Calculations on InBAs2 [R3m] with PBE yield a near-Fermi-level density of states (DOS, window half-width ≈ 0.2 eV) of 0.114 states/eV per atom.